First-principles data

| formula | symmetry | system | theory | remark | surface energy [J/m²] |
|---|---|---|---|---|---|
| SrPd₂Bi | Pna2₁, No. 33 | (100) face, d_slab = 11.6 Å | MS1 | doubtful: it includes the strain energy of another functional's geometry | 0.7 |
| CaMgPd | Pnma, No. 62 | (100) face | r²SCAN+rVV10 | - | 1.0 |
| Mg11CdSb6N18 | P1 | (10-1) surface | DFT (r2SCAN) | - | 1.4 |
| LiAg₄Sb | Cmmm, No. 65 | (041) face | DFT (r2SCAN) | - | 0.7 |